Task: estimate the r2SCAN+rVV10 result for C10H16Cl6 [C2/c].
Answer: energy above the hull (EAH) 72 meV atom⁻¹, cohesive energy Ec 4.09 eV/atom and D_calc 1.64 g/cm^3

Task: estimate the DFT-r2SCAN result for ZnPdPt2O6 [Cmmm].
Answer: energy above the hull (EAH) 0.0 meV atom⁻¹, cohesive energy Ec 4.26 eV/atom, D_calc 9.80 g/cm^3 and ΔHf (incl. SOC) -0.879 eV/atom

Q: What does r2SCAN+rVV10 give for AgHBr3 [P-1]?
A: The energy above the hull (EAH) is 41 meV atom⁻¹, the cohesive energy Ec is 2.24 eV/atom and the D_calc is 4.75 g/cm^3.

Q: What does DFT-r2SCAN give for ZrGaF5 [C2/c]?
A: The energy above the hull (EAH) is 160 meV atom⁻¹, the cohesive energy Ec is 5.13 eV/atom and the D_calc is 3.45 g/cm^3.

Q: What does DFT-r2SCAN give for TaNaN2 [R-3m]?
A: The energy above the hull (EAH) is 0.0 meV atom⁻¹, the cohesive energy Ec is 5.77 eV/atom, the D_calc is 8.10 g/cm^3 and the ΔHf (incl. SOC) is -1.113 eV/atom.

Q: What does DFT-r2SCAN give for Ca2CrN3 [P-1]?
A: The energy above the hull (EAH) is 0.0 meV atom⁻¹, the cohesive energy Ec is 4.82 eV/atom and the D_calc is 3.55 g/cm^3.

Q: What does r2SCAN+rVV10 give for Na2AsI5 [Cm]?
A: The energy above the hull (EAH) is 98 meV atom⁻¹, the cohesive energy Ec is 2.31 eV/atom, the D_calc is 4.02 g/cm^3 and the ΔHf (incl. SOC) is -0.726 eV/atom.

Task: estimate the r2SCAN+rVV10 result for Tl2KSbBr6 [R3].
Answer: energy above the hull (EAH) 51 meV atom⁻¹, cohesive energy Ec 2.75 eV/atom, D_calc 4.81 g/cm^3 and ΔHf (incl. SOC) -0.975 eV/atom

Q: What does r2SCAN+rVV10 give for Hg2CaCs3Cl9 [P-3m1]?
A: The energy above the hull (EAH) is 11 meV atom⁻¹, the cohesive energy Ec is 3.08 eV/atom, the D_calc is 4.28 g/cm^3 and the ΔHf (incl. SOC) is -1.883 eV/atom.

Q: What does r2SCAN+rVV10 give for SnYbI4 [P2/m]?
A: The energy above the hull (EAH) is 0.0 meV atom⁻¹, the cohesive energy Ec is 3.06 eV/atom, the D_calc is 5.53 g/cm^3 and the ΔHf (incl. SOC) is -1.100 eV/atom.

Q: What does r2SCAN+rVV10 give for Ga5AgSe8 [P-42m]?
A: The energy above the hull (EAH) is 6 meV atom⁻¹, the cohesive energy Ec is 3.49 eV/atom and the D_calc is 5.28 g/cm^3.

Task: estimate the r2SCAN+rVV10 result for Pa2Pb3Se8 [C2/m].
Answer: energy above the hull (EAH) 74 meV atom⁻¹, cohesive energy Ec 4.47 eV/atom, D_calc 6.97 g/cm^3 and ΔHf (incl. SOC) -0.999 eV/atom